First-principles data

1. Mn2Ti3N5 (I4/mmm, #139): r2SCAN magnetization M 0.0 μ_B/atom
2. TaPd6Au (P4/mmm, #123): r2SCAN elastic stiffness C11 255 GPa, elastic stiffness C12 171 GPa, elastic stiffness C13 157 GPa, elastic stiffness C33 253 GPa, elastic stiffness C44 88.3 GPa, elastic stiffness C66 108 GPa